Computed values

According to r2SCAN meta-GGA, Mg<sub>7</sub>Co<sub>3</sub>O<sub>9</sub> (space group P4/mmm) has a cell volume per atom of 9.4 A^3/atom.